Calculated properties

harmonic phonons (r2SCAN+U, with PBEsol+U's Born charges) gives LaCrF6 (R-3) an upper limit over lower limit of the lowest-frequency gap in the r2SCAN+U phonon spectrum (set to 1 without a gap) of 1.08, a zero-point energy (r2SCAN+U) of 54.3 meV per atom, a lattice vibrational entropy at 298 K from r²SCAN+U harmonic phonons of 184.8 J/(mol K) and a vibrational heat capacity C_v at 298 K from r2SCAN+U harmonic phonons of 165.6 J/(mol K). PBEsol+DMFT at 600 K with a fixed double counting predicts that TiVSe4 (P2/m) (double counting: fixed, kelvin: 600) has a magnetic-ion character at the poorer band edge in DMFT, set to 0 if gapless or if a wide band determines the gap of 0.0 % and an electronic heat capacity coefficient by DMFT of 19.2 mJ/(mol K²). PET-OMAD-S (machine-learned potential) predicts that RhAl (R-3m) has an isotropically averaged linear thermal expansion coefficient (TEC) at 300 K of 9.530 ×10⁻⁶ K⁻¹, a heat-capacity-weighted average of the mode Grüneisen parameters at 300 K of 1.921, a C_p at 300 K of 45.40 J/(mol K) and a standard entropy at 298.15 K of 51.30 J/(mol K). PBEsol predicts that L12 LuPt3 (Pm-3m) has a wavenumber of the lowest-lying optical phonon at the Brillouin zone centre (negative if imaginary) of 121.8 cm^-1, an isotropically averaged linear thermal expansion coefficient (TEC) at 300 K of 9.164 ×10⁻⁶ K⁻¹, a heat-capacity-weighted average of the mode Grüneisen parameters at 300 K of 2.315, a C_p at 300 K of 100.60 J/(mol K) and a standard entropy at 298.15 K of 160.24 J/(mol K). PET-OMAD-S (machine-learned potential) gives Ti (P6/mmm) a standard entropy at 298.15 K of 30.16 J/(mol K). As measured, Ti (α, P63/mmc) has a standard entropy of 30.54 J/(mol K) (298 K). PBEsol, harmonic predicts that Ti2TaGe2 (P4/mbm) (element: Ge) has a ratio of upper to lower edge frequency of the lowest phonon band gap (PBEsol, 1 if no gap) of 1, a ZPE (PBEsol) of 38.4 meV per atom, a phonon entropy at 298 K calculated with the PBEsol functional of 140.5 J/(mol K), a mean vibration frequency ⟨ω⟩ of germanium atoms with the PBEsol functional of 209 cm^-1, a PBEsol average force constant of germanium of 206 N/m and a Ge RMS thermal displacement per Cartesian direction at 0 K from PBEsol of 0.0354 Å. PET-OMAD-S (machine-learned potential) predicts that InGaPAs (R3m) has a standard entropy at 298.15 K of 132.20 J/(mol K). PBEsol predicts that Ge3Si (P-4m2) has a standard entropy at 298.15 K of 115.72 J/(mol K). PBEsol, harmonic gives Rb2CuRhCl6 (Fm-3m) a ratio of upper to lower edge frequency of the lowest phonon band gap (PBEsol, 1 if no gap) of 1.41, a ZPE (PBEsol) of 24.0 meV per atom and a phonon entropy at 298 K calculated with the PBEsol functional of 413 J/(mol K). PBEsol, harmonic predicts that CaGeO3 (R-3c) has a ratio of upper to lower edge frequency of the lowest phonon band gap (PBEsol, 1 if no gap) of 1.08, a ZPE (PBEsol) of 64.2 meV per atom and a phonon entropy at 298 K calculated with the PBEsol functional of 97.0 J/(mol K). Experimentally, CaGeO3 (triclinic, P-1) has a standard entropy of 87.4 J/(mol K) (298 K). self-consistent phonons (a learned potential corrected by r2SCAN, on DFT's structure as the potential relaxed it when warm) predicts that BeAl2SnAs4 (I-4) (temperature: 300) has a vibrational free energy at 300 K from SCPH with an r2SCAN-corrected potential of 1.2 meV per atom, a vibrational entropy at 300 K by SCPH in a potential corrected to r2SCAN of 222.4 J/(mol K) and a dynamical stabilization temperature (SCPH, r2SCAN-corrected potential) of 0.0 K. PBEsol predicts that 2H-SiC (P63mc) (at 2 GPa) has a wavenumber of the lowest-lying optical phonon at the Brillouin zone centre (negative if imaginary) of 253.0 cm^-1, an isotropically averaged linear thermal expansion coefficient (TEC) at 300 K of 2.130 ×10⁻⁶ K⁻¹, a CTE perpendicular to c at 300 K of 2.094 ×10⁻⁶ K⁻¹, an α_c at 300 K of 2.201 ×10⁻⁶ K⁻¹, a heat-capacity-weighted average of the mode Grüneisen parameters at 300 K of 0.674 and a C_p at 300 K of 27.02 J/(mol K). When SiC (6H, P63mc) at ambient pressure is measured, the linear thermal expansion coefficient is 4.7 10⁻⁶/K (along c). When SiC (hexagonal, P63mc) at ambient pressure is measured, the linear thermal expansion coefficient is 4.5 10⁻⁶/K (in the basal plane, average over temperature). When SiC (phase not stated) at ambient pressure is measured, the linear thermal expansion coefficient is 4 10⁻⁶/K (ceramic), the Grüneisen parameter is 0.76 (300 K) and the heat capacity is 27 J/(mol K) (typical value).